DFT results

crystal; space group; method; remark; result
Fe6GaAl; P4/mmm; DFT-PBEsol; -; "conventional cell volume 93.22 Å³; number of formula units Z 1; volume per atom 11.65 Å³"
La-Ag-Al compound LaAg2Al; Fm-3m, cubic; r2SCAN+SOC; -; conventional cell volume (16 atoms) 353.5 Å³
Y-Zn-Al compound Y3ZnAl2; P4/mmm, tetragonal; DFT-r2SCAN; -; conventional cell volume (6 atoms) 139.0 Å³
TlSc24In7S48; R3; r2SCANh; -; conventional cell volume (hexagonal axes, Z = 3) 5143 Å³
tin tantalum niobium sulfide SnTaNbS6; Cm, monoclinic; DFT-PBEsol; -; conventional cell volume (18 atoms) 422.9 Å³
Hf3NbCN2; I4mm; AM05; -; "conventional cell volume 181.0 Å³; number of formula units Z 2; volume per atom 12.93 Å³"
strontium hafnate; P4mm, tetragonal; DFT-PBE; doubtful; conventional cell volume (5 atoms) 70.34 Å³
barium calcium zinc nitride BaCaZnN2; I4mm, tetragonal; DFT-r2SCAN; -; conventional cell volume (Z = 2) 197.7 Å³